Computed values

MgBi$_{2}$O$_{6}$ (#12) by PBEsol → unit cell volume 247.9 Å³, number of formula units Z 2, volume per atom 13.77 Å³
MnCu2 (P-3m1) by PBE → unit cell volume 34.57 Å³, number of formula units Z 1, volume per atom 11.52 Å³
Ti2NiP (P21/m) by r²SCAN → unit cell volume 111.1 Å³, number of formula units Z 2
Ge$_{3}$Si$_{11}$ (#160) by r²SCAN → unit cell volume (hexagonal axes) 867.0 Å³, number of atoms in the cell 42
MgHg$_{4}$S$_{5}$ (#82) by PET-MAD-S 1.6 (machine-learned potential) → unit cell volume 508.7 Å³, number of atoms in the cell 20
HfTiO4 (I41/amd) by r²SCAN → unit cell volume 291.4 Å³, number of atoms in the cell 24
K$_{4}$SSe (#166) by r²SCAN → unit cell volume (hexagonal axes) 644.5 Å³, number of formula units Z 3
Ga$_{2}$AsP (#8) by PET-OMat-S (machine-learned potential) → unit cell volume 534.7 Å³, number of atoms in the cell 24, volume per atom 22.28 Å³